Calculations on monoclinic MgCrF<sub>5</sub> (space group C2/c, No. 15) with r2SCAN+U (remark: elastically unstable) yield an elastic constant (C46) of 21.6 GPa. With r2SCAN+U, we obtain for cubic AcMn<sub>3</sub>Cr<sub>4</sub>O<sub>12</sub> (space group Im-3, No. 204) an elastic constant (C11) of 391 GPa, an elastic constant (C12) of 124 GPa and an elastic constant (C44) of 101 GPa. With r2SCAN, we obtain for SrMg5Ge2 (space group Immm) an elastic constant (C11) of 93.3 GPa, an elastic constant (C12) of 18.2 GPa, an elastic constant (C13) of 21.9 GPa, an elastic constant (C22) of 103 GPa, an elastic constant (C23) of 23.4 GPa and an elastic constant (C33) of 88.0 GPa. With r2SCAN, we obtain for BaAl2SiS6 (space group P1) an elastic constant (C44) of 23.5 GPa, an elastic constant (C55) of 12.3 GPa, an elastic constant (C66) of 21.2 GPa, an elastic constant (C14) of 5.0 GPa, an elastic constant (C15) of -0.3 GPa and an elastic constant (C16) of 3.6 GPa. Calculations on orthorhombic BaTl<sub>3</sub> (space group Cmcm, No. 63) with r2SCAN yield an elastic constant (C11) of 41.5 GPa, an elastic constant (C12) of 20.8 GPa, an elastic constant (C13) of 24.7 GPa, an elastic constant (C22) of 43.2 GPa, an elastic constant (C23) of 23.2 GPa and an elastic constant (C33) of 53.9 GPa. Calculations on monoclinic Ni<sub>5</sub>Sn (space group C2/m, No. 12) with r2SCAN yield an elastic constant (C44) of 100 GPa, an elastic constant (C55) of 63.6 GPa, an elastic constant (C66) of 105 GPa, an elastic constant (C15) of 36.2 GPa, an elastic constant (C25) of -4.0 GPa and an elastic constant (C35) of -22.6 GPa. Calculations on monoclinic Ag<sub>3</sub>In<sub>2</sub>(PO<sub>4</sub>)<sub>3</sub> (space group C2/c, No. 15) with r2SCAN yield an elastic constant (C44) of 39.8 GPa, an elastic constant (C55) of 40.4 GPa, an elastic constant (C66) of 26.2 GPa, an elastic constant (C15) of 23.4 GPa, an elastic constant (C25) of 13.1 GPa and an elastic constant (C35) of 3.9 GPa. With r2SCAN, we obtain for Cu3Au4 (space group I4/mmm) an elastic constant (C11) of 157 GPa, an elastic constant (C12) of 152 GPa, an elastic constant (C13) of 152 GPa, an elastic constant (C33) of 162 GPa, an elastic constant (C44) of 58.6 GPa and an elastic constant (C66) of 53.7 GPa. With r2SCAN+rVV10, we obtain for monoclinic Ta<sub>2</sub>Sb<sub>5</sub>S<sub>12</sub> (space group C2/m, No. 12) an elastic constant (C44) of 3.5 GPa, an elastic constant (C55) of 8.5 GPa, an elastic constant (C66) of 17.1 GPa, an elastic constant (C15) of 17.0 GPa and an elastic constant (C35) of 0.7 GPa. With r2SCAN, we obtain for monoclinic PtCu<sub>2</sub>Au<sub>8</sub> (space group C2/m, No. 12) an elastic constant (C46) of 6.0 GPa. With r2SCAN, we obtain for monoclinic TiAu<sub>4</sub>Zn (space group C2/m, No. 12) an elastic constant (C44) of 64.8 GPa, an elastic constant (C55) of 41.6 GPa, an elastic constant (C66) of 69.9 GPa, an elastic constant (C15) of -5.3 GPa, an elastic constant (C25) of -9.7 GPa and an elastic constant (C35) of 21.9 GPa. Calculations on Ni2FePdO6 (space group R3) with r2SCAN+U yield an elastic constant (C11) of 306 GPa, an elastic constant (C12) of 162 GPa, an elastic constant (C13) of 143 GPa, an elastic constant (C33) of 273 GPa, an elastic constant (C44) of 66.7 GPa and an elastic constant (C14) of 7.7 GPa. Calculations on cubic Ni<sub>2</sub>PdTe<sub>4</sub> (space group Fd-3m, No. 227) with r2SCAN yield an elastic constant (C11) of 108 GPa, an elastic constant (C12) of 67.8 GPa and an elastic constant (C44) of 26.8 GPa. Calculations on monoclinic Ag<sub>2</sub>GeS<sub>3</sub> (space group P2<sub>1</sub>/c, No. 14) with r2SCAN yield an elastic constant (C11) of 53.8 GPa, an elastic constant (C12) of 33.7 GPa, an elastic constant (C13) of 29.6 GPa, an elastic constant (C22) of 63.5 GPa, an elastic constant (C23) of 31.3 GPa and an elastic constant (C33) of 51.5 GPa. Calculations on hexagonal La<sub>3</sub>MgAlS<sub>7</sub> (space group P6<sub>3</sub>, No. 173) with r2SCAN yield an elastic constant (C11) of 110 GPa, an elastic constant (C12) of 35.6 GPa, an elastic constant (C13) of 45.9 GPa, an elastic constant (C33) of 67.1 GPa and an elastic constant (C44) of 37.0 GPa. Calculations on orthorhombic Mg<sub>6</sub>Rh<sub>5</sub>Pt (space group Immm, No. 71) with r2SCAN yield an elastic constant (C11) of 229 GPa, an elastic constant (C12) of 96.4 GPa, an elastic constant (C13) of 65.8 GPa, an elastic constant (C22) of 198 GPa, an elastic constant (C23) of 95.8 GPa and an elastic constant (C33) of 229 GPa.